{"formula": "Ac2AsH2Br", "sg": "P-3m1", "xc": "DFT (PBEsol)", "volume of the conventional unit cell (Z = 1) [Å³]": 132.0}
{"formula": "HfVZrCrN4", "sg": "Pmm2", "xc": "TM", "volume of the conventional unit cell [Å³]": 83.19, "number of formula units Z": 1}
{"formula": "orthorhombic Cu2GeSe3", "sg": "Imm2", "xc": "hybrid DFT (HSE06)", "volume of the conventional unit cell [Å³]": 262.4, "number of formula units Z": 2}
{"formula": "InGa2Al3As6", "sg": "Cm", "xc": "GFN1-xTB (tight binding)", "volume of the conventional unit cell (Z = 2) [Å³]": 550.2}
{"formula": "CdAlInTe4", "sg": "I-4", "xc": "PBEsol+D3(BJ)", "volume of the conventional unit cell [Å³]": 434.0, "number of formula units Z": 2, "volume per atom [Å³]": 31.00}
{"formula": "SrCa2BiP", "sg": "P4/mmm", "xc": "r2SCAN+rVV10", "volume of the conventional unit cell (5 atoms) [Å³]": 166.8, "volume per atom [Å³]": 33.36}
{"formula": "BaO2", "sg": "Cmcm", "xc": "DFT (PBEsol)", "volume of the conventional unit cell [Å³]": 239.1, "number of atoms in the cell": 12, "volume per atom [Å³]": 19.92}
{"formula": "Cs3HI2", "sg": "P4/mmm", "xc": "PBE+D3(BJ)", "volume of the conventional unit cell [Å³]": 327.8, "number of formula units Z": 1, "volume per atom [Å³]": 54.63}
{"formula": "CsKSeO3", "sg": "P-3m1", "xc": "DFT (r2SCAN)", "volume of the conventional unit cell (Z = 2) [Å³]": 253.2}
{"formula": "BaCuGaP2", "sg": "I-4m2", "xc": "TPSS", "volume of the conventional unit cell (Z = 2) [Å³]": 205.1}
{"formula": "Ta2RuCu", "sg": "P4mm", "xc": "r2SCAN+D3(BJ)", "volume of the conventional unit cell (Z = 1) [Å³]": 60.48}
{"formula": "Sr2MgAl3", "sg": "Cm", "xc": "DFT (r2SCAN)", "volume of the conventional unit cell (12 atoms) [Å³]": 322.6, "volume per atom [Å³]": 26.88}
{"formula": "Sr2PbZrO6", "sg": "Fm-3m", "xc": "DFT (r2SCAN)", "volume of the conventional unit cell (Z = 4) [Å³]": 587.6}
{"formula": "BaSrRu2O6", "sg": "Fm-3m", "xc": "DFT (PBEsol)", "volume of the conventional unit cell (40 atoms) [Å³]": 491.3}
{"formula": "Cu3AgIn4S8", "sg": "C2", "xc": "SevenNet-0+D3(BJ) (machine-learned potential)", "volume of the conventional unit cell [Å³]": 692.9, "number of formula units Z": 2}
{"formula": "rhombohedral LaFeO3", "xc": "SevenNet-0 (machine-learned potential)", "volume of the conventional unit cell (hexagonal axes) [Å³]": 375.3, "number of atoms in the cell": 30, "volume per atom [Å³]": 12.51}
{"formula": "Ti2TaSi6", "sg": "C222", "xc": "WC", "volume of the conventional unit cell [Å³]": 253.3, "number of formula units Z": 2}
{"formula": "AcNbO4", "sg": "I4_1/a", "xc": "r2SCAN+rVV10", "volume of the conventional unit cell [Å³]": 362.6, "number of atoms in the cell": 24}
{"formula": "RbFe2S3", "sg": "Cmcm", "xc": "DFT (r2SCAN)", "volume of the conventional unit cell (Z = 4) [Å³]": 581.3, "volume per atom [Å³]": 24.22}
{"formula": "LaAuAl", "sg": "P-62m", "xc": "r2SCAN+rVV10+SOC", "volume of the conventional unit cell (9 atoms) [Å³]": 205.7, "volume per atom [Å³]": 22.86}
{"formula": "ScIn15Sb16", "sg": "Cm", "xc": "r2SCAN+rVV10", "volume of the conventional unit cell (Z = 2) [Å³]": 2228}
{"formula": "MnPd3Zn4", "sg": "P4/mmm", "xc": "DFT (r2SCAN)", "volume of the conventional unit cell [Å³]": 112.3, "number of atoms in the cell": 8, "volume per atom [Å³]": 14.04}
{"formula": "Ti4O3N", "sg": "Pm-3m", "xc": "DFT (r2SCAN)", "volume of the conventional unit cell [Å³]": 77.44, "number of atoms in the cell": 8}
{"formula": "Mg3Cd2ZnTe6", "sg": "P-4m2", "xc": "DFT (LDA)", "volume of the conventional unit cell [Å³]": 385.0, "number of formula units Z": 1, "volume per atom [Å³]": 32.08}
{"formula": "Ru2VO4F2", "sg": "P4_2/mnm", "xc": "r2SCAN+U", "volume of the conventional unit cell (Z = 2) [Å³]": 196.4}
{"formula": "Hf5TaAg2", "sg": "P-4m2", "xc": "hybrid DFT (HSE06)", "volume of the conventional unit cell (Z = 1) [Å³]": 161.9, "volume per atom [Å³]": 20.23}
{"formula": "LiYPtSi", "sg": "F-43m", "xc": "r2SCAN-L", "volume of the conventional unit cell [Å³]": 268.1, "number of atoms in the cell": 16}
{"formula": "CuBi2VO6", "sg": "C2/m", "xc": "HISS", "remark": "doubtful: a missing or small moment may come from starting with too little spin, or none", "volume of the conventional unit cell [Å³]": 248.4, "number of atoms in the cell": 20}
{"formula": "Na2YScSeS3", "sg": "Pm", "xc": "DFT (r2SCAN)", "volume of the conventional unit cell (Z = 1) [Å³]": 176.9}
{"formula": "KLaCu2As2", "sg": "P-3m1", "xc": "DFT (r2SCAN)", "volume of the conventional unit cell (Z = 1) [Å³]": 139.1}
{"formula": "Y3AuZn3", "sg": "Imm2", "xc": "DFT (r2SCAN)", "volume of the conventional unit cell (14 atoms) [Å³]": 313.2, "volume per atom [Å³]": 22.37}
{"formula": "CoGe2", "sg": "I4/mcm", "xc": "CHGNet 0.3.0 (machine-learned potential)", "volume of the conventional unit cell (12 atoms) [Å³]": 171.4}